Holes in CrVO4-type InPO4 in Cmcm was studied in r2SCAN+SOC, where its highest power factor over relaxation time (300 K) equals 5.3 ×10¹⁰ W/(m K² s), its highest power factor over relaxation time (600 K) equals 18 ×10¹⁰ W/(m K² s) and its highest power factor over relaxation time (900 K) equals 31 ×10¹⁰ W/(m K² s).
Within hybrid DFT (HSE06), the (100) surface of Ca3HfZr2N6 in C2/m (14.1 Å film) is found to have a mean distance to the nearest neighbour of 2.244 Å, a distance between the film's outermost nuclei of 12.01 Å and a shortest distance between two atoms of 2.088 Å.
Within r2SCAN+rVV10, Mg2Sn (110) with a TaTe4 (110) overlayer (remark: this method failed a lab check: work of separation) is found to have a work of separation of 0.61 J/m².
RbCuPdF5 in Pnma, No. 62 was studied in DFT (r2SCAN), where its elastic constant (C44) equals 27.4 GPa, its elastic constant (C55) equals 11.2 GPa and its elastic constant (C66) equals 19.5 GPa.
Within DFT (r2SCAN), Pd2AlSn4 in R-3m, No. 166 is found to have a unscreened plasma energy of free electrons of 5.43 eV, a least unscreened plasma energy over polarisations of 5.08 eV, a lowest plasmon of 13.95 eV, a plasmonic quality −ε1/ε2 at 633 nm of 0.27, a sunlight absorbed by an opaque piece of 30 % and a daylight through a 10 nm film of 14 %.
Within hybrid DFT (HSE06), GdMnSbO6 in P312, No. 149 is found to have a calculated band gap of 4.18 eV.
Within r2SCAN+rVV10 shifted to the HSE06 gap, C4H10CuN2O4 in C2/m, No. 12 is found to have a refractive index at 589 nm (along b) of 1.57, a refractive index at 589 nm (nearly perpendicular to the ab plane) of 1.63 and a refractive index at 589 nm (at 7° from a) of 1.71.
Within PBEsol on HSE06 bands, CB electrons in Ta3N5 in Cmcm, No. 63 (remark: Along at least one direction, the mobility isn't converged; The power factor isn't converged with the carriers' mesh of wavevectors) is found to have a drift mobility at 300 K of 190 cm²/(V s), a weighted mobility at 300 K of 140 cm²/(V s), a diffusion coefficient at 300 K of 4.9 cm²/s, a momentum relaxation time at 300 K of 51 fs, a conductivity mass at 300 K of 0.47 m_e and a density of states mass of all valleys at 300 K of 0.81 m_e.
Within r2SCAN+D3(BJ), TaWZr2S8 in P3m1, No. 156 is found to have a lattice constant a of 3.394 Å, a lattice constant c of 24.67 Å, a density of 5.423 g/cm³ and a mean distance to the nearest neighbour of 2.503 Å.
Within DFT (r2SCAN), TaNb6Ni6 in R-3m, No. 166 is found to have a resistivity times mean free path along worst axis of 17.0 ×10⁻¹⁶ Ω m² and a spin polarisation of current of 1 %.
C4H8ErNO8 in P21, No. 4 was studied in r2SCAN+rVV10, where its bulk over shear modulus equals 2.07, its longitudinal sound speed equals 4.70 km/s, its transverse sound speed equals 2.55 km/s, its mean sound speed equals 2.84 km/s, its Debye temperature equals 402 K and its minimum lattice thermal conductivity equals 1.2 W/(m K).
Within DFT (r2SCAN), TiVGeN in P-3m1 (remark: With all its spins parallel, the crystal lies 9.7 meV per spin above this order in r2SCAN, which is far less than in the model. So its spins don't follow the model, and none of these values can be relied on) is found to have a Neel temperature of 192 K, a mean field temperature of 374 K, a Curie Weiss temperature of -399 K, a magnon bandwidth of 220 meV and a fastest magnon speed of 59 km/s.